Computed values

* SrRhPtSn2 (P4/nmm), 119Sn Mössbauer spectrum: DFT (r2SCAN) mean isomer shift against CaSnO3 or SnO2 1.70 mm/s
* monoclinic Na$_{2}$SnO$_{3}$ (C2/c), 119Sn Mössbauer spectroscopy: DFT (r2SCAN) mean isomer shift against CaSnO3 or SnO2 0.26 mm/s
* tetragonal ZrRh$_{4}$Sn$_{6}$ (I$\bar{4}$2m), 119Sn Mössbauer spectroscopy: DFT (r2SCAN) mean isomer shift against CaSnO3 or SnO2 1.81 mm/s
* orthorhombic Ca$_{4}$PtSn$_{3}$ (Pmm2), 119Sn Mössbauer spectroscopy: DFT (r2SCAN) mean isomer shift against CaSnO3 or SnO2 1.93 mm/s
* Sc2NiIn2Sn4 (Cmmm), 119Sn Mössbauer spectrum: DFT (r2SCAN) mean isomer shift against CaSnO3 or SnO2 2.05 mm/s
* orthorhombic NaEuPd$_{2}$Sn$_{4}$ (Amm2), 119Sn Mössbauer spectroscopy: DFT (r2SCAN) mean isomer shift against CaSnO3 or SnO2 2.13 mm/s
* Ca2RhPt3Sn4 (P-4m2), 119Sn Mössbauer spectrum: DFT (r2SCAN) mean isomer shift against CaSnO3 or SnO2 1.62 mm/s
* YFe6Sn6 (Immm), 119Sn Mössbauer spectrum: DFT (r2SCAN) mean isomer shift against CaSnO3 or SnO2 1.77 mm/s